crystal & symmetry & case & method & remark & result \\
\hline
m-hafnium(IV) oxide & - & Mg$_{Hf}$–Li$_{i}$ center & HSE06 & at or just beyond a band edge in HSE06 & double acceptor level (−/2−) above E$_v$ 5.80 eV; double acceptor level (−/2−) below E$_c$ -0.11 eV \\
Sc$_4$Au$_3$Ge & R$\bar{3}$m & - & r²SCAN & - & shear modulus of elasticity 25.3 GPa; modulus of elasticity 70.2 GPa; ν 0.39; crystallographic density D$_x$ 9.05 g/cc; inverse volume compressibility 103 GPa \\
CeBeH$_5$ & Imm2 & - & r²SCAN & - & enthalpy of formation -0.40 eV per atom \\
HfZrCTe & P$\bar{3}$m1 & - & r²SCAN & - & ε$_2$^inter(0.5 eV) 42; ε$_2$^inter(0.75 eV) 36; ε$_2$^inter(1 eV) 29; ε$_2$^inter(1.25 eV) 25; ε$_2$^inter(1.5 eV) 21; ε$_2$^inter(2 eV) 13 \\
ZnIn$_2$SeS$_3$ & P1 & - & r²SCAN+rVV10 shifted to the HSE06 gap & - & 589 nm refractive index for polarization 50° off the c-axis 2.58; refractive index for 589 nm light polarised at an angle of 38° to the a-axis 2.61; 589 nm refractive index for polarization 40° off the c-axis 2.64 \\
Nb$_6$CoSn$_2$ & P$\bar{6}$2m & - & r²SCAN & - & enthalpy of formation -0.12 eV per atom \\
VRu2Zn & P4/mmm & - & r²SCAN+SOC & - & enthalpy of formation -0.30 eV per atom \\
K$_3$PdF$_6$ & P2$_1$/c & - & r²SCAN & - & B$_0$ 38 GPa \\